compound	space group	method	result
LaPdGa	P-62m	r2SCAN meta-GGA	gallium 4s occupation number per atom 1.2; Ga 4s-band center vs. E$_F$ (occupied states) -6.11 eV; gallium 4p occupation number per atom 2.1; Ga 4p-band center vs. E$_F$ (occupied states) -2.26 eV
LaYAuSi3	Fmmm	r2SCAN meta-GGA	gold 5d occupation number per atom 9.5; Au 5d-band center vs. E$_F$ (occupied states) -5.95 eV; silicon 3p occupation number per atom 3.0; Si 3p-band center vs. E$_F$ (occupied states) -3.80 eV
Ba$_5$V$_2$O$_4$S$_8$	Cmce	r2SCAN meta-GGA	barium 5p occupation number per atom 6.0; Ba 5p-band center vs. VBM (occupied states) -12.35 eV; vanadium 3d occupation number per atom 3.2; V 3d-band center vs. VBM (occupied states) -4.25 eV; oxygen 2p occupation number per atom 4.8; O 2p-band center vs. VBM (occupied states) -4.17 eV
CsLi2UBr6	C2/c, #15	r2SCAN+U	cesium 5p occupation number per atom 6.0; Cs 5p-band center vs. VBM (occupied states) -8.83 eV; uranium 6d occupation number per atom 1.7; uranium 5f occupation number per atom 3.2; U 5f-band center vs. VBM (occupied states) -0.10 eV; bromine 4p occupation number per atom 5.5
Ag$_3$PS$_3$	C2/c	r2SCAN meta-GGA	silver 4d occupation number per atom 9.8; Ag 4d-band center vs. VBM (occupied states) -3.50 eV; phosphorus 3p occupation number per atom 3.0; sulfur 3p occupation number per atom 4.7; S 3p-band center vs. VBM (occupied states) -3.34 eV
La$_2$SF$_4$	R-3m	r2SCAN meta-GGA	lanthanum 5d occupation number per atom 1.1; La 5d-band center vs. VBM (occupied states) -3.81 eV; lanthanum 4f occupation number per atom 0.2; La 4f-band center vs. VBM (occupied states) -3.16 eV; sulfur 3p occupation number per atom 4.8; S 3p-band center vs. VBM (occupied states) -0.66 eV
C$_{12}$H$_8$Br$_2$MnN$_4$	Pnnm	r2SCAN+rVV10	hydrogen 1s occupation number per atom 0.6; H 1s-band center vs. VBM (occupied states) -6.79 eV; bromine 4p occupation number per atom 5.6; Br 4p-band center vs. VBM (occupied states) -2.31 eV
BaLaNi$_4$Si$_2$	P-6m2	r2SCAN meta-GGA	nickel 3d occupation number per atom 8.9; Ni 3d-band center vs. E$_F$ (occupied states) -2.02 eV; silicon 3p occupation number per atom 3.4; Si 3p-band center vs. E$_F$ (occupied states) -3.39 eV
CrPd$_5$Bi	P4/mmm	r2SCAN meta-GGA	bismuth 6p occupation number per atom 3.1; Bi 6p-band center vs. E$_F$ (occupied states) -3.74 eV
Zn$_2$Ga$_5$Sn	Immm	r2SCAN meta-GGA	zinc 3d occupation number per atom 9.9; Zn 3d-band center vs. E$_F$ (occupied states) -7.99 eV; gallium 4s occupation number per atom 1.3; Ga 4s-band center vs. E$_F$ (occupied states) -5.82 eV; gallium 4p occupation number per atom 2.1; Ga 4p-band center vs. E$_F$ (occupied states) -4.23 eV
ZnGaSn$_2$	R3m	r2SCAN meta-GGA	zinc 3d occupation number per atom 10; Zn 3d-band center vs. E$_F$ (occupied states) -7.72 eV; gallium 4s occupation number per atom 1.3; Ga 4s-band center vs. E$_F$ (occupied states) -5.95 eV; gallium 4p occupation number per atom 2.0; Ga 4p-band center vs. E$_F$ (occupied states) -3.99 eV
Ca11Pd4In9	Cmmm	r2SCAN meta-GGA	palladium 4d occupation number per atom 9.6; Pd 4d-band center vs. E$_F$ (occupied states) -2.77 eV; indium 5s occupation number per atom 1.5; In 5s-band center vs. E$_F$ (occupied states) -5.23 eV; indium 5p occupation number per atom 2.8; In 5p-band center vs. E$_F$ (occupied states) -1.58 eV
Hf$_3$Ni$_{12}$Ga	P4/mmm	r2SCAN meta-GGA	gallium 4p occupation number per atom 2.5; Ga 4p-band center vs. E$_F$ (occupied states) -4.29 eV
Ca$_4$AgSn$_3$	P4/mmm	r2SCAN meta-GGA	silver 4d occupation number per atom 9.9; Ag 4d-band center vs. E$_F$ (occupied states) -4.92 eV; tin 5s occupation number per atom 1.7; Sn 5s-band center vs. E$_F$ (occupied states) -7.29 eV; tin 5p occupation number per atom 3.7; Sn 5p-band center vs. E$_F$ (occupied states) -2.01 eV
AgHg2PO4	Pbam	r2SCAN meta-GGA	oxygen 2p occupation number per atom 5.1; O 2p-band center vs. VBM (occupied states) -3.42 eV
ScHf$_2$Ti$_3$N$_6$	C2/m	r2SCAN meta-GGA	scandium 3d occupation number per atom 1.6; Sc 3d-band center vs. E$_F$ (occupied states) -4.33 eV; hafnium 5d occupation number per atom 2.3; Hf 5d-band center vs. E$_F$ (occupied states) -5.03 eV; titanium 3d occupation number per atom 2.5; Ti 3d-band center vs. E$_F$ (occupied states) -3.71 eV
Rh$_2$GaAl	Pmma	r2SCAN meta-GGA	rhodium 4d occupation number per atom 8.5; Rh 4d-band center vs. E$_F$ (occupied states) -3.50 eV; gallium 4s occupation number per atom 1.0; Ga 4s-band center vs. E$_F$ (occupied states) -8.50 eV; gallium 4p occupation number per atom 2.1; Ga 4p-band center vs. E$_F$ (occupied states) -5.02 eV
LaPd$_2$Au	P4/mmm	r2SCAN meta-GGA	gold 5d occupation number per atom 9.6; Au 5d-band center vs. E$_F$ (occupied states) -5.35 eV
C$_{30}$H$_{32}$N$_2$O$_8$	P-1	r2SCAN+rVV10	nitrogen 2p occupation number per atom 3.4; N 2p-band center vs. VBM (occupied states) -6.40 eV
MgCoAl$_4$	Pmma	r2SCAN meta-GGA	cobalt 3d occupation number per atom 8.2; Co 3d-band center vs. E$_F$ (occupied states) -1.88 eV; aluminum 3p occupation number per atom 2.4; Al 3p-band center vs. E$_F$ (occupied states) -3.70 eV
ScPt$_9$In$_2$	P4/mmm	r2SCAN meta-GGA	scandium 3d occupation number per atom 1.8; Sc 3d-band center vs. E$_F$ (occupied states) -3.02 eV; platinum 5d occupation number per atom 9.0; Pt 5d-band center vs. E$_F$ (occupied states) -3.21 eV; indium 5s occupation number per atom 1.2; In 5s-band center vs. E$_F$ (occupied states) -6.20 eV
TaW$_2$	Fmmm	r2SCAN meta-GGA	tantalum 5d occupation number per atom 4.1; Ta 5d-band center vs. E$_F$ (occupied states) -2.12 eV; tungsten 5d occupation number per atom 4.9; W 5d-band center vs. E$_F$ (occupied states) -2.58 eV
YbMgSi	Pnma	r2SCAN meta-GGA	ytterbium 5d occupation number per atom 2.0; Yb 5d-band center vs. E$_F$ (occupied states) -3.37 eV; ytterbium 4f occupation number per atom 13.8; Yb 4f-band center vs. E$_F$ (occupied states) -0.23 eV; silicon 3p occupation number per atom 3.6; Si 3p-band center vs. E$_F$ (occupied states) -2.37 eV
RaMn$_2$Sb$_2$	I4/mmm	r2SCAN+rVV10	manganese 3d occupation number per atom 5.5; Mn 3d-band center vs. VBM (occupied states) -3.27 eV; antimony 5s occupation number per atom 1.8; Sb 5s-band center vs. VBM (occupied states) -9.26 eV; antimony 5p occupation number per atom 4.6; Sb 5p-band center vs. VBM (occupied states) -2.37 eV